First-principles data

formula, symmetry, theory, remark, result
Tl2SnF6, No. 225, r²SCAN, -, magnetic moment 0.00 μB/formula unit
FeLa2BiO6, No. 148, PBEsol, another spin order may be lower, total magnetic moment per formula unit 4.86 μB